{"compound": "CrMnO24P6Ti3", "space_group": "#1", "method": "r2SCAN+U shifted to the HSE06 gap", "RI (long-wavelength limit)": 1.93, "high-frequency dielectric constant": 3.71, "n(589 nm)": 2.02, "birefringence in the long-wavelength limit": 0.125, "birefringence (λ = 589 nm)": 0.186, "optical absorption edge at 1 μm⁻¹ (direct transitions only) [eV]": 1.66}
{"compound": "PuRb2SmTe4", "space_group": "#10", "method": "r2SCAN+rVV10 shifted to the HSE06 gap", "RI (long-wavelength limit)": 2.40, "high-frequency dielectric constant": 5.78, "n(589 nm)": 2.68, "birefringence in the long-wavelength limit": 0.198, "birefringence (λ = 589 nm)": 0.399, "optical absorption edge at 1 μm⁻¹ (direct transitions only) [eV]": 2.03}
{"compound": "Ca6Cu3N5", "space_group": "#105", "method": "r2SCAN shifted to the HSE06 gap", "RI (long-wavelength limit)": 2.51, "high-frequency dielectric constant": 6.30, "n(589 nm)": 2.91, "birefringence in the long-wavelength limit": 0.030, "birefringence (λ = 589 nm)": 0.023, "optical absorption edge at 1 μm⁻¹ (direct transitions only) [eV]": 2.29}
{"compound": "Ba3Mo2O9Y", "space_group": "#12", "method": "r2SCAN+U shifted to the HSE06 gap", "RI (long-wavelength limit)": 2.32, "high-frequency dielectric constant": 5.37, "n(589 nm)": 2.28, "birefringence in the long-wavelength limit": 0.268, "birefringence (λ = 589 nm)": 0.421, "optical absorption edge at 1 μm⁻¹ (direct transitions only) [eV]": 1.62}
{"compound": "B2Cs4S5", "space_group": "#8", "method": "r2SCAN+rVV10 shifted to the HSE06 gap", "RI (long-wavelength limit)": 1.86, "high-frequency dielectric constant": 3.46, "n(589 nm)": 1.92, "birefringence in the long-wavelength limit": 0.161, "birefringence (λ = 589 nm)": 0.200, "Abbe value": 19}
{"compound": "C40H34N4", "space_group": "#2", "method": "r2SCAN+rVV10 shifted to the HSE06 gap", "RI (long-wavelength limit)": 2.20, "high-frequency dielectric constant": 4.85, "n(589 nm)": 3.36, "birefringence in the long-wavelength limit": 0.764, "birefringence (λ = 589 nm)": 3.397, "optical absorption edge at 1 μm⁻¹ (direct transitions only) [eV]": 1.84}
{"compound": "CaCd3F12Rb4", "space_group": "#229", "method": "r2SCAN shifted to the HSE06 gap", "RI (long-wavelength limit)": 1.48, "high-frequency dielectric constant": 2.20, "n(589 nm)": 1.49, "Abbe value": 81, "optical absorption edge at 1 μm⁻¹ (direct transitions only) [eV]": 7.38, "calculated blueshift of the absorption onset from the bandgap [eV]": 1.62}
{"compound": "Sr2GaAlSe5", "space_group": "Cmc21", "method": "r2SCAN+rVV10 shifted to the HSE06 gap", "RI (long-wavelength limit)": 2.49, "high-frequency dielectric constant": 6.21, "n(589 nm)": 2.67, "birefringence in the long-wavelength limit": 0.110, "birefringence (λ = 589 nm)": 0.170, "optical absorption edge at 1 μm⁻¹ (direct transitions only) [eV]": 2.56}
{"compound": "Ce2NpS6Tl2", "space_group": "#12", "method": "r2SCAN+rVV10 shifted to the HSE06 gap", "RI (long-wavelength limit)": 2.36, "high-frequency dielectric constant": 5.56, "n(589 nm)": 3.53, "birefringence in the long-wavelength limit": 0.184, "birefringence (λ = 589 nm)": 1.524, "optical absorption edge at 1 μm⁻¹ (direct transitions only) [eV]": 2.10}
{"compound": "GeNiO6Te", "space_group": "#163", "method": "r2SCAN+U shifted to the HSE06 gap", "RI (long-wavelength limit)": 1.94, "high-frequency dielectric constant": 3.77, "n(589 nm)": 1.97, "birefringence in the long-wavelength limit": 0.071, "birefringence (λ = 589 nm)": 0.071, "Abbe value": 41}
{"compound": "ClO2PbSb", "space_group": "#63", "method": "r2SCAN shifted to the HSE06 gap", "RI (long-wavelength limit)": 2.26, "high-frequency dielectric constant": 5.11, "n(589 nm)": 2.35, "birefringence in the long-wavelength limit": 0.091, "birefringence (λ = 589 nm)": 0.078, "Abbe value": 17, "experimental value": "refractive index 2.35 (nadorite, at 589 nm)"}
{"compound": "FrHgF3", "space_group": "Pm-3m", "method": "r2SCAN shifted to the HSE06 gap", "RI (long-wavelength limit)": 1.72, "high-frequency dielectric constant": 2.94, "n(589 nm)": 1.75, "optical absorption edge at 1 μm⁻¹ (direct transitions only) [eV]": 4.42, "calculated blueshift of the absorption onset from the bandgap [eV]": 2.06, "optical absorption edge at 10 μm⁻¹ (direct transitions only) [eV]": 5.24}
{"compound": "CeI6In2Tl", "space_group": "#146", "method": "r2SCAN+U shifted to the HSE06 gap", "RI (long-wavelength limit)": 2.03, "high-frequency dielectric constant": 4.12, "n(589 nm)": 2.11, "birefringence in the long-wavelength limit": 0.033, "birefringence (λ = 589 nm)": 0.041, "Abbe value": 17}
{"compound": "thallium tetrachlorogallate", "space_group": "#62", "method": "r2SCAN+rVV10 shifted to the HSE06 gap", "RI (long-wavelength limit)": 1.82, "high-frequency dielectric constant": 3.30, "n(589 nm)": 1.85, "birefringence in the long-wavelength limit": 0.044, "birefringence (λ = 589 nm)": 0.048, "Abbe value": 33}
{"compound": "CrO12Y6", "space_group": "#148", "method": "r2SCAN shifted to the HSE06 gap", "RI (long-wavelength limit)": 2.42, "high-frequency dielectric constant": 5.84, "n(589 nm)": 2.80, "birefringence in the long-wavelength limit": 0.022, "birefringence (λ = 589 nm)": 0.286, "optical absorption edge at 1 μm⁻¹ (direct transitions only) [eV]": 1.93}
{"compound": "BiKP2S6", "space_group": "#4", "method": "r2SCAN shifted to the HSE06 gap + spin-orbit coupling", "RI (long-wavelength limit)": 2.50, "high-frequency dielectric constant": 6.26, "n(589 nm)": 2.77, "birefringence in the long-wavelength limit": 0.093, "birefringence (λ = 589 nm)": 0.127, "optical absorption edge at 1 μm⁻¹ (direct transitions only) [eV]": 2.53}
{"compound": "HgP2Sr2", "space_group": "#36", "method": "r2SCAN+rVV10 shifted to the HSE06 gap", "RI (long-wavelength limit)": 3.08, "high-frequency dielectric constant": 9.46, "n(589 nm)": 3.60, "birefringence in the long-wavelength limit": 0.103, "birefringence (λ = 589 nm)": 0.078, "optical absorption edge at 1 μm⁻¹ (direct transitions only) [eV]": 1.33}
{"compound": "AgCs5Sb2", "space_group": "#166", "method": "r2SCAN+rVV10 shifted to the HSE06 gap", "RI (long-wavelength limit)": 2.58, "high-frequency dielectric constant": 6.65, "n(589 nm)": 3.41, "birefringence in the long-wavelength limit": 0.293, "birefringence (λ = 589 nm)": 0.677, "optical absorption edge at 1 μm⁻¹ (direct transitions only) [eV]": 1.92}
{"compound": "C28H46Li2N4", "space_group": "#2", "method": "r2SCAN+rVV10 shifted to the HSE06 gap", "RI (long-wavelength limit)": 1.80, "high-frequency dielectric constant": 3.25, "n(589 nm)": 2.08, "birefringence in the long-wavelength limit": 0.323, "birefringence (λ = 589 nm)": 1.020, "optical absorption edge at 1 μm⁻¹ (direct transitions only) [eV]": 1.22}
{"compound": "Br2F6Rb3Re", "space_group": "#12", "method": "r2SCAN shifted to the HSE06 gap", "RI (long-wavelength limit)": 1.50, "high-frequency dielectric constant": 2.24, "n(589 nm)": 1.51, "birefringence in the long-wavelength limit": 0.034, "birefringence (λ = 589 nm)": 0.031, "optical absorption edge at 1 μm⁻¹ (direct transitions only) [eV]": 3.60}
{"compound": "NdAlH6", "space_group": "R-3m", "method": "r2SCAN shifted to the HSE06 gap", "RI (long-wavelength limit)": 2.34, "high-frequency dielectric constant": 5.48, "n(589 nm)": 2.47, "birefringence in the long-wavelength limit": 0.026, "birefringence (λ = 589 nm)": 0.021, "Abbe value": 14}
{"compound": "Ba3Ge4P6", "space_group": "#11", "method": "r2SCAN+rVV10 shifted to the HSE06 gap", "RI (long-wavelength limit)": 3.08, "high-frequency dielectric constant": 9.51, "n(589 nm)": 3.66, "birefringence in the long-wavelength limit": 0.139, "birefringence (λ = 589 nm)": 0.067, "optical absorption edge at 1 μm⁻¹ (direct transitions only) [eV]": 1.86}
{"compound": "Ag2K2O6Te", "space_group": "#12", "method": "r2SCAN shifted to the HSE06 gap", "RI (long-wavelength limit)": 2.35, "high-frequency dielectric constant": 5.51, "birefringence in the long-wavelength limit": 1.143, "birefringence (λ = 589 nm)": 6.531, "optical absorption edge at 1 μm⁻¹ (direct transitions only) [eV]": 2.06}
{"compound": "C18H10Br2N2O2S", "space_group": "C2/c", "method": "r2SCAN+rVV10 shifted to the HSE06 gap", "RI (long-wavelength limit)": 1.95, "high-frequency dielectric constant": 3.82, "n(589 nm)": 2.06, "birefringence in the long-wavelength limit": 0.463, "birefringence (λ = 589 nm)": 0.552, "Abbe value": 11}
{"compound": "Mn5NiO12", "space_group": "#12", "method": "r2SCAN+U+rVV10 shifted to the HSE06 gap", "RI (long-wavelength limit)": 2.56, "high-frequency dielectric constant": 6.56, "n(589 nm)": 2.75, "birefringence in the long-wavelength limit": 0.545, "birefringence (λ = 589 nm)": 0.642, "Abbe value": 9.5}
{"compound": "SnCl2F2", "space_group": "P-1", "method": "r2SCAN+rVV10 shifted to the HSE06 gap", "RI (long-wavelength limit)": 1.65, "high-frequency dielectric constant": 2.73, "n(589 nm)": 1.68, "birefringence in the long-wavelength limit": 0.181, "birefringence (λ = 589 nm)": 0.201, "Abbe value": 35}
{"compound": "FeO7P2", "space_group": "#2", "method": "r2SCAN+U shifted to the HSE06 gap", "RI (long-wavelength limit)": 1.84, "high-frequency dielectric constant": 3.40, "n(589 nm)": 2.09, "birefringence in the long-wavelength limit": 0.352, "birefringence (λ = 589 nm)": 0.798, "optical absorption edge at 1 μm⁻¹ (direct transitions only) [eV]": 1.99}
{"compound": "Cs2NaO4P", "space_group": "#11", "method": "r2SCAN shifted to the HSE06 gap", "RI (long-wavelength limit)": 1.64, "high-frequency dielectric constant": 2.70, "n(589 nm)": 1.66, "birefringence in the long-wavelength limit": 0.007, "birefringence (λ = 589 nm)": 0.008, "Abbe value": 62}
{"compound": "AgK2Sb", "space_group": "#63", "method": "r2SCAN+rVV10 shifted to the HSE06 gap", "RI (long-wavelength limit)": 2.65, "high-frequency dielectric constant": 7.04, "n(589 nm)": 3.44, "birefringence in the long-wavelength limit": 0.500, "birefringence (λ = 589 nm)": 0.897, "optical absorption edge at 1 μm⁻¹ (direct transitions only) [eV]": 2.16}
{"compound": "Cd2CuF8", "space_group": "#12", "method": "r2SCAN shifted to the HSE06 gap", "RI (long-wavelength limit)": 2.56, "high-frequency dielectric constant": 6.54, "n(589 nm)": 2.31, "birefringence in the long-wavelength limit": 0.837, "birefringence (λ = 589 nm)": 0.364, "optical absorption edge at 1 μm⁻¹ (direct transitions only) [eV]": 0.97}